Simulation summary

r²SCAN gives argyrodite Li6PO5Cl a unit cell volume of 550.4 Å³ and a number of formula units Z of 4.
GGA-PBEsol gives orthorhombic AlVNb (Imma) a conventional cell volume (Z = 4) of 182.8 Å³.